DFT results

fcc lead, mu star: 0.09 | PBEsol with spin-orbit coupling, with the coupling to phonons | Sommerfeld coefficient γ with spin-orbit coupling: 3.22 mJ/(mol K²); vs lab value: Sommerfeld coefficient = 3.1 mJ/(mol K²) (α, A1)